Computed values

Compound, Space group, measured, Method, Entropy of lattice vibrations at 50 K [J/(mol K)], Entropy of lattice vibrations at 100 K [J/(mol K)], Entropy of lattice vibrations at 200 K [J/(mol K)], Entropy of lattice vibrations at 298 K [J/(mol K)], Entropy of lattice vibrations at 600 K [J/(mol K)], Entropy of lattice vibrations at 1000 K [J/(mol K)]
gold monocyanide (AuCN), #183, -, r2SCAN+rVV10, 16.5, 34.2, 62.1, 82.8, 125.4, 159.3
β-lanthanum pentaborate (LaB5O9), -, -, r2SCAN, 9, 40, 110, 177, 350, 514
tricalcium dibismuthide (Ca3Bi2), #164, -, r2SCAN+rVV10, 40.5, 95.0, 170.0, 217.5, 303.0, 366.5
delta-ATH (Al(OH)3), -, "Al(OH)3 (gibbsite, P21/c): standard entropy = 68.4 J/(mol K) (298 K)", r2SCAN, 0.7, 7.0, 31.5, 58.8, 131.6, 199.5